First-principles data

r2SCAN meta-GGA run on tetragonal La4Co2Ni [No. 122] finished: hyperbolic bandwidth = 0.00 eV, average interband contribution to Im(ε) in the 800–2500 nm range = 51
r2SCAN meta-GGA run on monoclinic Ca3Mg7Zn4 [No. 12] finished: hyperbolic bandwidth = 0.00 eV, average interband contribution to Im(ε) in the 800–2500 nm range = 47